DFT results

| Compound | Symmetry | System | Method | Third-order anharmonic force in classically sampled thermal configurations as a percent of the harmonic force | Percent of heat-carrying phonon scattering due to four-phonon processes | Percentage of lattice thermal conductivity from wave-like tunnelling |
|---|---|---|---|---|---|---|
| SnSi2O6 | C2/c | at 600 K | r²SCAN | 19 | 15 | 9 |